TiSi₆C₇ [R3m, No. 160]; GFN1-xTB (tight binding); unit cell volume (hexagonal axes) 473.5 Å³; number of atoms in the cell 42
RhPt₂Sn [P4/mmm, No. 123]; r2SCAN; cell volume 63.37 Å³; number of formula units Z 1; volume per atom 15.84 Å³
NbS₂H [R3m, No. 160]; rVV10; unit cell volume (hexagonal axes) 185.6 Å³; number of atoms in the cell 12; volume per atom 15.46 Å³
Ta₄VW₅ [P4/mmm, No. 123]; r2SCAN; unit cell volume (10 atoms) 163.6 Å³; volume per atom 16.36 Å³